Simulation summary

1. U$_{2}$RuC$_{2}$ (I4/mmm, no. 139): r2SCAN meta-GGA ρ$_{calc}$ 13.41 g/cm³, energy relative to competing phases -49 meV atom⁻¹, atomization energy per atom 6.82 eV/atom, total DOS at the Fermi energy 0.52 per eV per atom
2. YPdPb (P$\bar{6}$2m, no. 189): DFT (PBEsol) average linear CTE at 300 K from full quasi-harmonic PBEsol calculations 14.7 ×10⁻⁶ K⁻¹, PBEsol percentage of the other modes' thermal expansion cancelled at 300 K by phonons that stiffen on expansion 0.0 %
3. ordered PSe$_{0.5}$S$_{0.5}$ (C2/c, no. 15): r²SCAN+D4 ρ$_{calc}$ 2.89 g/cm³, energy relative to competing phases 46 meV atom⁻¹
4. strontium bromide (Pnma, no. 62): r²SCAN+rVV10 lattice contribution to the thermal conductivity along the least conducting axis at 300 K, calculated by solving the BTE with the r²SCAN functional 1.35 W/(m·K), off-diagonal share of the phonon thermal conductivity at 300 K (r2SCAN including dispersion interactions) 7 %, r2SCAN+vdW average phonon linewidth-to-frequency ratio at 300 K 2.7 %, κ$_{L}$ anisotropy (max/min) at 300 K from the r²SCAN phonon BTE 1.28, r2SCAN BTE mean free path Λ$_{50}$ at 50% thermal conductivity accumulation at 300 K 22.2 nm, directionally averaged lattice thermal conductivity κ$_{l}$ at 300 K for a monoisotopic composition (Peierls–Boltzmann equation, r2SCAN) 1.58 W/(m·K)
5. Ag2Cd5In4Se12 (P21): r²SCAN+rVV10 atomic volume 28.8 Å^3/atom
6. Ag$_{2}$BiInTe$_{4}$ (I$\bar{4}$2m, no. 121): r2SCAN meta-GGA ion-clamped dielectric constant 10.37
7. PaPtP (Cc, no. 9): r2SCAN meta-GGA ρ$_{calc}$ 13.23 g/cm³, atomization energy per atom 6.34 eV/atom
8. lanarkite (Pb$_{2}$SO$_{5}$): DFT (PBEsol) lowest zone-center optical phonon frequency (negative if imaginary) 35.94 cm-1, orientationally averaged electronic relative permittivity ε$_{r}$,∞ 4.132, orientationally averaged refractive index in the long-wavelength limit 2.033 [expt.: refractive index 1.99 (lanarkite, at 589 nm, single tabulated index)]
9. MgNbPt (F-43m): DFT (PBE) calculated bandgap energy 0.00 eV
10. CaBe$_{2}$P$_{2}$ (P$\bar{3}$m1, no. 164): DFT (PBEsol) heat of formation -0.76 eV/atom
11. CuFeF$_{6}$ (P4$_{2}$/n, no. 86): r²SCAN+U ρ$_{calc}$ 3.91 g/cm³, energy relative to competing phases 1 meV atom⁻¹
12. ditantalum silicide (I4/mcm, no. 140), (110)-plane biaxial strain: +3%, cell clamped out of plane: DFT (PBEsol) average DOS within approximately ±0.2 eV of the Fermi level 0.578 states/eV per atom, ħω_p (directional average) 3.379 eV, direction-averaged ρλ 16.83 10⁻¹⁶ Ω m², E$_{strain}$ 43.82 meV atom⁻¹, mean in-plane stress (negative in compression) 13.71 GPa
13. K3Y(BO3)2 (Pnnm): r2SCAN meta-GGA (remark: without LO-TO splitting) highest Γ-point phonon frequency 1339 cm-1
14. LiNbWO$_{6}$ (P$\bar{4}$2$_{1}$m, no. 113): r2SCAN meta-GGA heat of formation -2.58 eV/atom
15. TiTaB2 (P4/mmm), on the lattice of TiTaC2: DFT (PBEsol) average nearest-neighbor distance 2.179 angstrom, avg. NN distance at the B site (6 neighbors) 2.187 angstrom
16. MoTiGe$_{2}$Si$_{2}$ (F222, no. 22): DFT (PBEsol) total EPC strength λ 0.513, electronic mean free path at T = 300 K 5.244 nm
17. Na$_{2}$AuSb (Cmcm, no. 63): r²SCAN+rVV10 net spin moment 0.00 μB per atom
18. MoAsF (R3m, no. 160), atomically thin sheet, 2 ML: PET-MAD-S 1.6+D3(BJ) (machine-learned potential) energy of cleavage 0.57 J/m^2
19. O1-nickel dioxide, atomically thin sheet, 3 ML: PBE+D3(BJ) surface ionisation energy 7.99 eV
20. Eu5Ge3 (I4/mcm): DFT (PBE) heat of formation -0.67 eV/atom
21. K$_{2}$Y$_{4}$Cu$_{4}$Se$_{9}$ (C2/m, no. 12): r²SCAN+rVV10 elastic shear modulus 31 GPa, modulus of elasticity in tension 78 GPa
22. K$_{2}$Cd$_{2}$O$_{3}$ (P2$_{1}$/c, no. 14): r2SCAN meta-GGA ρ$_{calc}$ 4.58 g/cm³, energy relative to competing phases 0 meV atom⁻¹, atomization energy per atom 3.05 eV/atom
23. YScGaN$_{3}$ (P3m1, no. 156): B3LYP calculated bandgap energy 2.32 eV
24. tantalum disulfide, atomically thin sheet, both in-plane lattice constants changed by +2%: DFT (PBEsol) lowest zone-center optical phonon frequency (negative if imaginary) 208.9 cm-1